At the r2SCAN level, orthorhombic HfZr2N2 (Immm, no. 71) shows a cell volume (10 atoms) of 144.1 Å³.
At the r2SCAN level, tetragonal SbO(AsO4) (P4_12_12, no. 92) shows a cell volume (28 atoms) of 406.6 Å³.
According to RPBE, cubic Ba2TiSnO6 (Fm-3m, no. 225) has a cell volume (Z = 4) of 566.8 Å³.
According to r2SCAN+rVV10, orthorhombic N2O (dinitrogen monoxide) (Pnma, no. 62) has a cell volume of 173.9 Å³ and a number of atoms in the cell of 12.
According to PBE, Gd2S3-type Sc2O3 (Pnma) has a cell volume (Z = 4) of 212.7 Å³.
At the r2SCAN level, monoclinic Zr6C3N2 (C2/m, no. 12) shows a cell volume of 305.3 Å³, a number of atoms in the cell of 22 and a volume per atom of 13.88 Å³.
According to r2SCAN, cubic Mn4Rh4CoIr3Si4 (P-43m, no. 215) has a cell volume (16 atoms) of 208.8 Å³ and a volume per atom of 13.05 Å³.
At the HSE06 level, tetragonal Ba4MgSb2Te2 (P-4m2, no. 115) shows a cell volume (9 atoms) of 362.9 Å³.
At the MACE-MPA-0 (machine-learned potential) level, monoclinic ScAl2N3 (Cc, no. 9) shows a cell volume (24 atoms) of 276.9 Å³ and a volume per atom of 11.54 Å³.
At the HSE06 level, Ta2CoAl4 (Cm) shows a cell volume (14 atoms) of 217.1 Å³.
At the r2SCAN level, CoZr3S6 (R-3) shows a cell volume (hexagonal axes, Z = 3) of 594.3 Å³.
At the r2SCAN level, Mn4Pd5In (Pmmm) shows a cell volume (Z = 1) of 153.0 Å³.
According to r2SCAN, hexagonal CuS (cupric sulfide) (P6_3mc, no. 186) has a cell volume (16 atoms) of 275.9 Å³.
According to PBEsol, RbIr2As2 (I4/mmm) has a cell volume of 221.0 Å³ and a number of formula units Z of 2.
According to r2SCAN+U, Li4CrNbW2O12 (P1) has a cell volume of 202.2 Å³ and a number of formula units Z of 1.
At the r2SCAN0 level, cubic cesium tin(IV) bromide shows a cell volume of 1315 Å³, a number of formula units Z of 4 and a volume per atom of 36.53 Å³.
According to MS-B86bl, cubic ZrCoPtZn (F-43m, no. 216) has a cell volume of 245.4 Å³ and a number of atoms in the cell of 16.
At the r2SCAN level, tetragonal Cu2ZnGeS4 (CZGS) (P-42m, no. 111) shows a cell volume of 148.0 Å³, a number of formula units Z of 1 and a volume per atom of 18.50 Å³.
At the HSE12s level, tetragonal Y3Zn2In (P4/mmm, no. 123) shows a cell volume of 146.3 Å³, a number of formula units Z of 1 and a volume per atom of 24.39 Å³.
At the PBEsol level, orthorhombic MoCu3 (Pmmn, no. 59) shows a cell volume of 99.50 Å³ and a number of atoms in the cell of 8.
At the r2SCAN level, CsCd4Bi3 (P4/mmm) shows a cell volume of 274.7 Å³, a number of formula units Z of 1 and a volume per atom of 34.34 Å³.
According to r2SCAN, monoclinic LaLuTa2O8 (C2, no. 5) has a cell volume of 307.5 Å³ and a number of atoms in the cell of 24.
According to r2SCAN, PdHf2O6 (Pbcn) has a cell volume of 421.2 Å³, a number of atoms in the cell of 36 and a volume per atom of 11.70 Å³.
According to r2SCAN, trigonal LiHoCdP2 (P-3m1, no. 164) has a cell volume (Z = 8) of 803.2 Å³ and a volume per atom of 20.08 Å³.
At the PBE level, In3Ga2P2As3 (R3m) shows a cell volume (hexagonal axes) of 780.5 Å³, a number of atoms in the cell of 30 and a volume per atom of 26.02 Å³.
According to r2SCAN, orthorhombic Ba4Au2Sn21 (Fmm2, no. 42) has a cell volume (Z = 4) of 3579 Å³.
According to PET-MAD-S 1.6 (machine-learned potential), tetragonal SrAuSi (I-4m2, no. 119) has a cell volume (Z = 4) of 294.9 Å³ and a volume per atom of 24.57 Å³.
At the PBEsol level, tetragonal Zr2N (P4_2/mnm, no. 136) shows a cell volume (6 atoms) of 94.88 Å³.
According to MACE-MPA-0 (machine-learned potential), orthorhombic SrPtO3 (Cmcm, no. 63) has a cell volume (Z = 4) of 256.9 Å³.
At the r2SCAN+rVV10 level, monoclinic Li3PaBr2Cl6 (C2/m, no. 12) shows a cell volume of 590.4 Å³ and a number of atoms in the cell of 24.
At the LDA level, tetragonal PtAu (P4/mmm, no. 123) shows a cell volume of 31.55 Å³ and a number of atoms in the cell of 2.
At the PBEsol level, trigonal BaScIrO6 (P312, no. 149) shows a cell volume (9 atoms) of 138.5 Å³.